Simulation summary

* PdNi2 (space group P-3m1): PBEsol (remark: doubtful) M_tot 1.68 μB per formula unit
* TiVGa2 (space group P4/mmm): r2SCAN magnetic moment 0.00 μB per formula unit
* NaLiCuF6 (space group P312): N12 (remark: another spin order may be lower) net magnetic moment 1.00 μB per formula unit
* Y3Sb2Te (space group Immm): r2SCAN+rVV10 magnetic moment per formula unit 0.00 μB
* La3Ir (space group Cmcm): r2SCAN total spin moment 0.23 μB/formula unit
* Fe2HfSi (space group Cmcm): r2SCAN net moment 0.00 μB/formula unit
* ThCN (space group C2/m): HSE06 total magnetic moment 0.00 μB/formula unit
* Li4CuCl5 (space group P2/c): r2SCAN magnetic moment 0.00 μB/formula unit